Crystal & Space group & Case & Method & Strain energy [meV per atom] & Direction-averaged in-plane stress σ_ip (positive for tension) [GPa] \\
\hline
YScV2O8 & I-4, No. 82 & under biaxial strain of -1.5% in the (001) plane & DFT-LDA & 5.167 & -5.307 \\